compound & symmetry & theory & result \\
\hline
Pt4B & I41/amd & r2SCAN meta-GGA & field gradient Vzz (B) 1.41 ×10²¹ V/m²; field gradient's asymmetry (B) 0.00; quadrupole coupling size (B) 1.38 MHz; highest NQR line (B) 0.692 MHz \\
K4NaCu3F12 & Im-3m & r2SCAN meta-GGA & field gradient Vzz (K) -0.24 ×10²¹ V/m²; field gradient's asymmetry (K) 0.93; quadrupole coupling size (K) 0.344 MHz; highest NQR line (K) 0.195 MHz; field gradient Vzz (Na) -0.55 ×10²¹ V/m²; field gradient's asymmetry (Na) 0.00 \\
hexagonal Ca$_3$Mg$_3$Zn$_2$ & P$\bar{6}$2m, hexagonal & r2SCAN meta-GGA & field gradient Vzz (Ca) 1.75 ×10²¹ V/m²; field gradient's asymmetry (Ca) 0.16; quadrupole coupling size (Ca) 1.72 MHz; highest NQR line (Ca) 0.369 MHz; field gradient Vzz (Mg) 1.46 ×10²¹ V/m²; field gradient's asymmetry (Mg) 0.41 \\
monoclinic As$_4$HfNi$_3$PdTiZr & Pm, monoclinic & r2SCAN meta-GGA & field gradient Vzz (Hf) 13.4 ×10²¹ V/m²; field gradient's asymmetry (Hf) 0.93; quadrupole coupling size (Hf) 1092 MHz; highest NQR line (Hf) 212 MHz; field gradient Vzz (Zr) -3.40 ×10²¹ V/m²; field gradient's asymmetry (Zr) 0.28 \\
TlCuFeBr$_{5}$ & C2/c & r²SCAN+U+rVV10 & field gradient Vzz (Fe) 13.4 ×10²¹ V/m²; field gradient's asymmetry (Fe) 0.55 \\
hexagonal LaMg$_6$Y & P$\bar{6}$m2, hexagonal & r2SCAN meta-GGA & field gradient Vzz (La) 4.67 ×10²¹ V/m²; field gradient's asymmetry (La) 0.02; quadrupole coupling size (La) 23.3 MHz; highest NQR line (La) 4.98 MHz; field gradient Vzz (Y) 2.96 ×10²¹ V/m²; field gradient's asymmetry (Y) 0.01 \\
tetragonal Na$_2$P$_2$Rh & P4/mbm, tetragonal & r2SCAN meta-GGA & field gradient Vzz (P) 5.15 ×10²¹ V/m²; field gradient's asymmetry (P) 0.95 \\
InGaSe3 & P61 & r²SCAN+rVV10 & field gradient Vzz (In) -5.02 ×10²¹ V/m²; field gradient's asymmetry (In) 0.95; quadrupole coupling size (In) 93.7 MHz; highest NQR line (In) 14.4 MHz; field gradient Vzz (Ga) 2.64 ×10²¹ V/m²; field gradient's asymmetry (Ga) 1 \\
monoclinic Ag$_2$Br$_6$Rb$_2$Sr & C2/m, monoclinic & r²SCAN+rVV10 & field gradient Vzz (Sr) -2.81 ×10²¹ V/m²; field gradient's asymmetry (Sr) 0.99; quadrupole coupling size (Sr) 20.7 MHz; highest NQR line (Sr) 3.16 MHz \\
LaScIn2 & P4/mmm & r2SCAN meta-GGA & field gradient Vzz (La) -6.88 ×10²¹ V/m²; field gradient's asymmetry (La) 0.00; quadrupole coupling size (La) 34.2 MHz; highest NQR line (La) 7.34 MHz; field gradient Vzz (Sc) 0.79 ×10²¹ V/m²; field gradient's asymmetry (Sc) 0.00 \\
tetragonal CdGeN$_2$ & I$\bar{4}$2d, tetragonal & r2SCAN meta-GGA & field gradient Vzz (Cd) 10.9 ×10²¹ V/m²; field gradient's asymmetry (Cd) 0.00; field gradient Vzz (Ge) -0.89 ×10²¹ V/m²; field gradient's asymmetry (Ge) 0.00; quadrupole coupling size (Ge) 4.24 MHz; highest NQR line (Ge) 0.707 MHz \\
tetragonal Al$_2$Mg$_9$Sr & I4$_1$/amd, tetragonal & r2SCAN meta-GGA & field gradient Vzz (Sr) -0.99 ×10²¹ V/m²; field gradient's asymmetry (Sr) 0.00; quadrupole coupling size (Sr) 7.27 MHz; highest NQR line (Sr) 1.21 MHz; field gradient Vzz (Al) -1.02 ×10²¹ V/m²; field gradient's asymmetry (Al) 0.99 \\
CsYbGaTe3 & Cmcm & r²SCAN+rVV10 & field gradient Vzz (Cs) 2.47 ×10²¹ V/m²; field gradient's asymmetry (Cs) 0.22; quadrupole coupling size (Cs) 0.204 MHz; highest NQR line (Cs) 0.044 MHz; field gradient Vzz (Ga) 4.79 ×10²¹ V/m²; field gradient's asymmetry (Ga) 0.97 \\
hexagonal Ba$_7$Cu$_3$ & P6$_3$mc, hexagonal & r2SCAN meta-GGA & field gradient Vzz (Cu) 3.18 ×10²¹ V/m²; field gradient's asymmetry (Cu) 0.49; quadrupole coupling size (Cu) 16.9 MHz; highest NQR line (Cu) 8.78 MHz \\
Ca2LaMg5 & I4/mmm & r2SCAN meta-GGA & field gradient Vzz (Ca) -0.35 ×10²¹ V/m²; field gradient's asymmetry (Ca) 0.00; quadrupole coupling size (Ca) 0.346 MHz; highest NQR line (Ca) 0.074 MHz; field gradient Vzz (La) -0.91 ×10²¹ V/m²; field gradient's asymmetry (La) 0.00 \\
BaIrGa & P4/nmm & r²SCAN+rVV10 & field gradient Vzz (Ba) -2.94 ×10²¹ V/m²; field gradient's asymmetry (Ba) 0.00; quadrupole coupling size (Ba) 16.8 MHz; highest NQR line (Ba) 8.40 MHz; field gradient Vzz (Ga) -0.76 ×10²¹ V/m²; field gradient's asymmetry (Ga) 0.00 \\
tetragonal Fe$_4$ZnZr$_5$ & P4/mmm, tetragonal & r2SCAN meta-GGA & field gradient Vzz (Zn) 0.10 ×10²¹ V/m²; field gradient's asymmetry (Zn) 0.00; quadrupole coupling size (Zn) 0.290 MHz; highest NQR line (Zn) 0.087 MHz \\
orthorhombic InScY$_2$ & Imm2, orthorhombic & r2SCAN meta-GGA & field gradient Vzz (Sc) 2.95 ×10²¹ V/m²; field gradient's asymmetry (Sc) 0.03; quadrupole coupling size (Sc) 15.7 MHz; highest NQR line (Sc) 3.36 MHz; field gradient Vzz (In) 2.08 ×10²¹ V/m²; field gradient's asymmetry (In) 0.99 \\
MgPtTe2 & Immm & r²SCAN+rVV10 & field gradient Vzz (Mg) -1.59 ×10²¹ V/m²; field gradient's asymmetry (Mg) 0.58; quadrupole coupling size (Mg) 7.65 MHz; highest NQR line (Mg) 2.17 MHz; field gradient Vzz (Te) -29.7 ×10²¹ V/m²; field gradient's asymmetry (Te) 0.41 \\
tetragonal Cu$_2$Si$_2$Tb & I4/mmm, tetragonal & r2SCAN meta-GGA & field gradient Vzz (Cu) -1.38 ×10²¹ V/m²; field gradient's asymmetry (Cu) 0.00; quadrupole coupling size (Cu) 7.34 MHz; highest NQR line (Cu) 3.67 MHz; field gradient Vzz (Si) 1.23 ×10²¹ V/m²; field gradient's asymmetry (Si) 0.00 \\
hexagonal Au$_2$PuZn$_3$ & P6/mmm, hexagonal & r2SCAN meta-GGA & field gradient Vzz (Zn) -4.48 ×10²¹ V/m²; field gradient's asymmetry (Zn) 0.93; quadrupole coupling size (Zn) 13.2 MHz; highest NQR line (Zn) 3.53 MHz \\
monoclinic Bi$_2$PrRb$_3$Se$_6$ & C2/m, monoclinic & r²SCAN+rVV10 & field gradient Vzz (Bi) -2.42 ×10²¹ V/m²; field gradient's asymmetry (Bi) 0.01; quadrupole coupling size (Bi) 24.7 MHz; highest NQR line (Bi) 4.12 MHz \\
tetragonal MnRh$_2$W & P4/mmm, tetragonal & r2SCAN meta-GGA & field gradient Vzz (Rh) 2.77 ×10²¹ V/m²; field gradient's asymmetry (Rh) 0.40 \\
RbAgCeCl6 & P-31c & r²SCAN+rVV10 & field gradient Vzz (Rb) -2.27 ×10²¹ V/m²; field gradient's asymmetry (Rb) 0.00; quadrupole coupling size (Rb) 7.33 MHz; highest NQR line (Rb) 3.66 MHz; field gradient Vzz (Ag) 0.84 ×10²¹ V/m²; field gradient's asymmetry (Ag) 0.00 \\